Computed values

CsAgS (Cmcm)
functional: r²SCAN+rVV10 shifted to the HSE06 gap
refractive index at 589 nm (along a): 2.01
refractive index at 589 nm (along b): 2.24
refractive index at 589 nm (along c): 2.27

C8H18Cu3N12O6S2 (P-1), (10-1) surface, N termination above CuHO, from the bulk band edges
functional: HSE06
surface ionization energy: 6.89 eV

Ca3YS4 (Pmmm)
functional: r2SCAN
absorption of a small sphere in water (400 to 700 nm): 2.7 μm²/μm³
absorption of a small sphere in water (700 to 1350 nm): 29 μm²/μm³

SrMn2(P2O7)2 (P-1), at 600 kelvin
functional: r²SCAN+U
median free path (heat carriers): 3.5 nm
median speed (heat carriers): 2.8 km/s
median lifetime (heat carriers): 1.4 ps

Ti3GeN (Cmcm)
functional: r2SCAN
bulk modulus: 180 GPa

titanium aluminum carbide 312/AlGaSb2 (001) Schottky junction
functional: r²SCAN with HSE06 band edges
remark: this method failed its lab check
electron barrier: 0.54 eV
hole barrier: 0.31 eV

sodium octafluoroprotactinate(V) (Na3PaF8) (I4/mmm)
functional: r²SCAN shifted to the HSE06 gap
onset of direct absorption at 1 per μm: 6.78 eV
calculated onset above band gap: 0.15 eV
onset of direct absorption at 10 per μm: 6.91 eV
direct absorption at 589 nm: 0.00 per μm
efficiency of an ideal solar cell 0.5 μm thick by direct absorption: 0.0 %

Sr16Ti7IrO31F (P4mm)
functional: r²SCANh
calculated band gap with spin-orbit coupling: 1.37 eV
density: 5.34 g/cm³
energy above competing phases: 15 meV/atom

ordered Sc0.125Ga0.875N (Cm), electron carriers
functional: HSE06 with spin–orbit coupling
Seebeck coefficient at 300 K (doping 1e+18 per cm³): -300 μV/K
Seebeck coefficient at 300 K (doping 1e+19 per cm³): -126 μV/K
Seebeck coefficient at 300 K (doping 1e+20 per cm³): -33 μV/K

NbRhSn (F-43m)
functional: r2SCAN
elastic constant (C11): 259 GPa
elastic constant (C12): 126 GPa
elastic constant (C44): 73.5 GPa

LaYO2Te (I4mm)
functional: SevenNet-0 (machine-learned potential)
remark: without LO-TO splitting
top optical phonon: 405 cm⁻¹

TiSn2S3Se3 (R3)
functional: PET-OMat-S+D3(BJ) (machine-learned potential)
elastic constant C44: 9.91 GPa
Poisson's ratio (Hill average): 0.285

CoNiCu3 (Fmm2), chemically ordered, Fmm2
functional: PET-OMat-S (machine-learned potential)
shear modulus (Hill average): 65.35 GPa
Young's modulus (Hill average): 172.6 GPa
highest zone-centre vibration of the computed cell: 276.2 cm⁻¹
energy relative to the I4mm order: 1.375 meV/atom
Poisson's ratio (Hill average): 0.321
longitudinal speed of sound in a polycrystal: 5.249 km/s

UCo3B2 (P6/mmm), dilute Cu solute
functional: r2SCAN
heat of solution of Cu: 0.83 eV
heat of solution of Cu at saturation: 0.83 eV
change of volume by one atom of Cu: 8.3 Å³
excess of the heat at saturation over that from the element: 0.00 eV

Pb2MnUO6 (C2/m)
functional: r²SCAN+U
energy above hull: 49 meV/atom
density: 9.09 g/cm³

Pb2Zn5S7 (R3m)
functional: HSE06
calculated band gap: 0.78 eV

LiMgPdSn-type MnFeCoGe
functional: r2SCAN
states at the Fermi level per eV per atom of its element (Mn 3d): 1.29
states at the Fermi level per eV per atom of its element (Fe 3d): 0.64
states at the Fermi level per eV per atom of its element (Co 3d): 0.97
states at the Fermi level per eV per atom of its element (Ge 4s): 0.038
states at the Fermi level per eV per atom of its element (Ge 4p): 0.23

K2Ca2BiP (P4mm)
functional: r²SCAN+rVV10
electron mass (in the ab plane): 0.24 m_e
electron mass (along c): 0.35 m_e

NiRhZn6 (Fmmm)
functional: r2SCAN
absorption of a small sphere in water (400 to 700 nm): 19 μm²/μm³
absorption of a small sphere in water (700 to 1350 nm): 3.8 μm²/μm³

K2HgGeO4 (I-4)
functional: r²SCAN shifted to the HSE06 gap
refractive index at 589 nm (across c): 1.91
refractive index at 589 nm (along c): 1.84

alpha-Al2O3 (R-3c), C on Al's site next to Ti on Al's site
functional: r2SCAN
remark: C_Al–Ti_Al(0) has rearranged away from the named sites
metastable transition level above valence band (+1/0): 2.95 eV

TiICl2 (P-1)
functional: r²SCAN+U+rVV10
shear modulus: 9 GPa
Young's modulus: 22 GPa

Ta2VSe6 (C2/m)
functional: r²SCAN+rVV10
net moment: 0.00 μB per atom

Sr2La2Cu3FeO10 (Pbam)
functional: r²SCAN+U
states at the Fermi level per eV per atom of its element (Sr 4d): 0.006
states at the Fermi level per eV per atom of its element (La 5d): 0.007
states at the Fermi level per eV per atom of its element (La 4f): 0.004
states at the Fermi level per eV per atom of its element (Cu 3d): 0.24
states at the Fermi level per eV per atom of its element (Fe 3d): 0.14
states at the Fermi level per eV per atom of its element (O 2p): 0.16